Computed values

| compound | space group | system | method | result |
|---|---|---|---|---|
| Cd3Zn3Se5Te | P3m1 | +0.8% biaxial strain in the (0001) plane | GGA-PBEsol | strain energy 0.765 meV per atom; half-trace of the in-plane stress tensor (compression negative) 0.746 GPa |
| Al₂Ag₂SSe₃ | C2, monoclinic | +3.6% [100] uniaxial strain, lateral dimensions fixed | r²SCAN+rVV10 | strain energy 8.023 meV per atom; uniaxial stress (+ tensile, − compressive) 3.043 GPa |
| Ta₃NbC₂ | C2/m, monoclinic | +3% (001) biaxial strain, out-of-plane dimension fixed | MACE-MPA-0 (machine-learned potential) | strain energy 45.41 meV per atom; half-trace of the in-plane stress tensor (compression negative) 15.78 GPa |
| SrSbS₄ | P1̄, triclinic | ε_biax = -1.5% in the (001) plane | MACE-MPA-0 (machine-learned potential) | strain energy 1.097 meV per atom; half-trace of the in-plane stress tensor (compression negative) -0.447 GPa |